Compound, Symmetry, System, Theory, Remark, Highest-frequency Γ mode without LO–TO splitting [1/cm]
C12H36Br2P4Tc, "I-42m, tetragonal", -, r2SCAN+rVV10, has imaginary modes; without LO-TO splitting, 3163
TiP2O6F2, "P-3, trigonal", -, HSE06+D3, without LO-TO splitting, 1170
Na8SnSi6O18, "R-3m, rhombohedral", -, DFT-r2SCAN, without LO-TO splitting, 1106
CsRb2Ir3O6, "Cm, monoclinic", -, DFT-r2SCAN, without LO-TO splitting, 579
Mg2ZrN2, "P-3m1, trigonal", -, PET-OMat-S (machine-learned potential), without LO-TO splitting, 470
Ba2ZrGeO6, P4/mmm, -, DFT-PBEsol, without LO-TO splitting, 703
In2Sb7, "P-31m, trigonal", -, MACE-MPA-0 (machine-learned potential), without LO-TO splitting, 111
TaNb3Ru2Si4, "Cm, monoclinic", -, PET-OMat-S (machine-learned potential), without LO-TO splitting, 490
τ-MnAl, P4/mmm, -, DFT-r2SCAN, without LO-TO splitting, 321
BaPO3, "R3m, rhombohedral", -, DFT-r2SCAN, without LO-TO splitting, 1267
Li3Ga(BO3)2, "P-1, triclinic", -, DFT-r2SCAN, without LO-TO splitting, 1416
2H-YCuO2, "P63/mmc, hexagonal", -, DFT-PBEsol, without LO-TO splitting, 730
Sc4TiN5, "I4/mmm, tetragonal", -, PET-OMAD-S (machine-learned potential), without LO-TO splitting, 643
Li2BeSiTe4, "I-4, tetragonal", at p = 2 GPa, DFT-r2SCAN, without LO-TO splitting, 463
SrNiSi3, "I4mm, tetragonal", -, DFT-r2SCAN, without LO-TO splitting, 352
hafnium zirconate, "P2/c, monoclinic", -, DFT-PBEsol, without LO-TO splitting, 793
TiW3, "Immm, orthorhombic", -, DFT-r2SCAN, without LO-TO splitting, 303
CaCo2Ga2, I4/mmm, -, DFT-HSE06, without LO-TO splitting, 307
NaHg2GaS4, I-42m, -, PET-MAD-S 1.6 (machine-learned potential), without LO-TO splitting, 342
stannous oxide, "Pmn21, orthorhombic", strained +1.5% in shear between [100] and [010], DFT (LDA), without LO-TO splitting, 480
Hf4SnS3Se7, "P3m1, trigonal", -, PET-MAD-S 1.6+D3(BJ) (machine-learned potential), without LO-TO splitting, 337
Ba2Ga3Si, "P6/mmm, hexagonal", -3% isotropic strain within the (11-20) plane, DFT-HSE06, without LO-TO splitting, 345
K2Li2HfSe4, "C2/m, monoclinic", -, DFT-PBEsol, without LO-TO splitting, 427
Na2HgBr2I2, "P1, triclinic", keeping the Ag2HgBr2I2 lattice, DFT-HSE06, without LO-TO splitting, 170